Calculated properties

According to PBEsol+DMFT, intermetallic ScRuZn2 (#139) has an electronic heat capacity coefficient γ of 3.644 mJ/(mol K²).